| Crystal | Symmetry | Method | Result |
|---|---|---|---|
| monoclinic SrP4 | P21/c | HSE06 | computed direct band gap 1.31 eV; computed E_gap with SO coupling 0.85 eV |
| monoclinic LiMn3Zn2O8 | C2/c | PBE+U | atomic volume 10 Å³ per atom |